Q: What does BEEF-vdW give for Cd substituting for In (next to 2 In and 8 Sb) in In6AsSb5 (space group P4mm) (1 in 12)?
A: The average DOS within approximately ±0.4 eV of the Fermi level is 0.406 states/eV per atom.

Task: estimate the r²SCAN result for Ti6NbZn5 (space group Cmmm).
Answer: partial DOS of Ti 3d states at E_F per eV and Ti atom 1.06, partial DOS of Nb 4d states at E_F per eV and Nb atom 0.48 and partial DOS of Zn 3d states at E_F per eV and Zn atom 0.019